Compound & Symmetry & Functional & Result \\
\hline
Ru & R-3m & r2SCAN meta-GGA & Fermi-level DOS projected onto Ru 4d orbitals (per eV per Ru atom) 0.77 \\
V4IrGaC2 & P-6m2 & r2SCAN meta-GGA & K$_0$ 237 GPa \\